## cubic Co20V3B6 (Fm-3m, No. 225)
r²SCAN results
volume of the conventional unit cell (116 atoms): 1117 Å³
volume per atom: 9.630 Å³

## monoclinic Ta2AlLaO8 (P2/m, No. 10)
PET-OMAD-S (machine-learned potential) results
volume of the conventional unit cell: 147.9 Å³
number of formula units Z: 1
volume per atom: 12.33 Å³

## SrLaAgTe3 (P21/m)
PET-OMat-S+D3(BJ) (machine-learned potential) results
volume of the conventional unit cell (12 atoms): 387.0 Å³

## monoclinic TiZr2N2 (C2/m, No. 12)
SevenNet-l3i5 (machine-learned potential) results
volume of the conventional unit cell (Z = 4): 276.6 Å³

## tetragonal HgZnV6N (I4/mmm, No. 139)
r²SCAN results
volume of the conventional unit cell: 468.3 Å³
number of formula units Z: 4

## tetragonal Cs2SH2Se (P42/m, No. 84)
r2SCAN+rVV10 results
volume of the conventional unit cell: 634.8 Å³
number of formula units Z: 4

## trigonal TiKO6I (P312, No. 149)
GGA-PBEsol results
volume of the conventional unit cell (9 atoms): 137.4 Å³

## B2 ScMg (Pm-3m, No. 221)
r²SCAN results
volume of the conventional unit cell (2 atoms): 46.55 Å³

## monoclinic TiSn3S4Se4 (P2/m, No. 10)
rev-vdW-DF2 results
volume of the conventional unit cell (Z = 1): 283.9 Å³

## rhombohedral RbBrF2 (R-3m, No. 166)
r2SCANh results
volume of the conventional unit cell (hexagonal axes): 322.5 Å³
number of atoms in the cell: 12

## tetragonal VHf3C4 (I4/mmm, No. 139)
GGA-PBEsol results
volume of the conventional unit cell (16 atoms): 182.5 Å³

## LiCo2Se2 (P4mm)
r²SCAN results
volume of the conventional unit cell: 89.85 Å³
number of formula units Z: 1

## rhombohedral GaAlY2O6 (R-3, No. 148)
GGA-PBE results
volume of the conventional unit cell (hexagonal axes, 30 atoms): 329.1 Å³

## rhombohedral Li2Br3 (R-3c, No. 167)
PET-OMat-S (machine-learned potential) results
volume of the conventional unit cell (hexagonal axes): 722.0 Å³
number of atoms in the cell: 30

## tetragonal Sn2Ge (P42/ncm, No. 138)
r²SCAN results
volume of the conventional unit cell (12 atoms): 382.6 Å³

## monoclinic Sn2In3Fe2Hf4 (P2/m, No. 10)
r²SCAN results
volume of the conventional unit cell: 221.4 Å³
number of formula units Z: 1

## trigonal CrTe3Se8 (P-3m1, No. 164)
rev-vdW-DF2 results
volume of the conventional unit cell: 302.9 Å³
number of atoms in the cell: 12
volume per atom: 25.25 Å³

## Li2CoGe3 (P63/mmc)
r²SCAN results
volume of the conventional unit cell: 180.1 Å³
number of atoms in the cell: 12
volume per atom: 15.01 Å³

## Ta6HgAu (P4/mmm)
r²SCAN results
volume of the conventional unit cell (16 atoms): 290.6 Å³

## monoclinic SnSi5C6 (Cm, No. 8)
PET-OMAD-S+D3(BJ) (machine-learned potential) results
volume of the conventional unit cell (Z = 2): 264.0 Å³
volume per atom: 11.00 Å³

## monoclinic BaTlNaO3 (C2/c, No. 15)
r²SCAN results
volume of the conventional unit cell (24 atoms): 390.7 Å³

## orthorhombic Zr2SrBaO6 (Pmm2, No. 25)
GGA-PBEsol results
volume of the conventional unit cell: 143.8 Å³
number of formula units Z: 1

## fluorite-type cobalt disilicide
GFN1-xTB (tight binding) results
volume of the conventional unit cell: 164.2 Å³
number of formula units Z: 4

## rhombohedral Zn6MgO7 (R3m, No. 160)
LDA results
volume of the conventional unit cell (hexagonal axes, Z = 3): 484.5 Å³

## villiaumite (sodium fluoride)
PBE+D3(BJ) results
volume of the conventional unit cell (8 atoms): 100.2 Å³

## monoclinic KSbSe2 (C2/c, No. 15)
GGA-PBE results
volume of the conventional unit cell (Z = 4): 560.8 Å³

## β-cobalt monoaluminide
PET-MAD-S 1.6 (machine-learned potential) results
volume of the conventional unit cell (Z = 1): 22.44 Å³
volume per atom: 11.22 Å³

## hexagonal AlPtY (P-62m, No. 189)
PET-OMAD-S (machine-learned potential) results
volume of the conventional unit cell (9 atoms): 173.1 Å³

## trigonal ordered MoSe0.5S1.5 (P3m1, No. 156)
r2SCAN+rVV10 results
volume of the conventional unit cell (6 atoms): 112.0 Å³

## monoclinic IrSiSe (P21/c, No. 14)
AM05 results
volume of the conventional unit cell (Z = 4): 203.9 Å³
volume per atom: 16.99 Å³

## hexagonal tripotassium phosphide (P63/mmc, No. 194)
BEEF-vdW results
volume of the conventional unit cell (8 atoms): 297.7 Å³

## trigonal TiHfBa2S6 (P3m1, No. 156)
r2SCAN+rVV10 results
volume of the conventional unit cell (10 atoms): 239.3 Å³